DFT results

| crystal | space group | method | result |
|---|---|---|---|
| CsCl-type plutonium monotelluride | - | vdW-DF2 | volume of the unit cell 63.34 Å³; number of formula units Z 1; volume per atom 31.67 Å³ |
| AuBiTe<sub>2</sub> | P3m1, no. 156 | PBE+D3(BJ) | volume of the unit cell 130.5 Å³; number of formula units Z 1; volume per atom 32.62 Å³ |
| MnIn<sub>3</sub>Br<sub>5</sub> | I4/mcm, no. 140 | r2SCAN+U+rVV10 | volume of the unit cell (Z = 4) 1098 Å³ |
| NaCaN<sub>4</sub> | I4<sub>1</sub>/amd, no. 141 | PBEsol | volume of the unit cell 300.0 Å³; number of atoms in the cell 24 |
| Ho<sub>5</sub>PdSb<sub>2</sub> | Pnma, no. 62 | r2SCAN+rVV10 | volume of the unit cell (Z = 4) 836.5 Å³; volume per atom 26.14 Å³ |
| AgPbAs | P4<sub>2</sub>/mmc, no. 131 | PBEsol | volume of the unit cell (6 atoms) 164.2 Å³; volume per atom 27.37 Å³ |
| Zn(HSeO<sub>3</sub>)<sub>2</sub>·4H<sub>2</sub>O | C2/c, no. 15 | r2SCAN+rVV10 | volume of the unit cell 945.8 Å³; number of formula units Z 4 |
| indium monotelluride | R3m, no. 160 | PBE+D3(BJ) | volume of the unit cell (hexagonal axes, 12 atoms) 422.0 Å³ |
| Cd<sub>3</sub>SnSe<sub>4</sub> | I-42m, no. 121 | mBEEF | volume of the unit cell 503.9 Å³; number of atoms in the cell 16 |
| Sn<sub>2</sub>NbSiS<sub>6</sub> | P2<sub>1</sub>, no. 4 | r2SCAN+rVV10 | volume of the unit cell 942.0 Å³; number of atoms in the cell 40 |
| Mn<sub>2</sub>SiGe | P2<sub>1</sub>, no. 4 | PBE | volume of the unit cell 97.99 Å³; number of atoms in the cell 8; volume per atom 12.25 Å³ |
| Li2BeSiO4 | C2221 | r2SCAN | volume of the unit cell 287.7 Å³; number of formula units Z 4 |
| PbHg<sub>4</sub>S<sub>3</sub>Se<sub>2</sub> | C2/m, no. 12 | PET-OMat-S (machine-learned potential) | volume of the unit cell 477.9 Å³; number of atoms in the cell 20 |
| SrV<sub>2</sub>Cl<sub>6</sub> | P-31m, no. 162 | r2SCAN+U | volume of the unit cell 227.7 Å³; number of atoms in the cell 9; volume per atom 25.30 Å³ |
| LiIn4P3Te2 | I-4m2 | r2SCAN+rVV10 | volume of the unit cell (Z = 2) 559.8 Å³ |
| Mn14FeCo | P4/mmm | r2SCAN | volume of the unit cell 220.0 Å³; number of formula units Z 1; volume per atom 13.75 Å³ |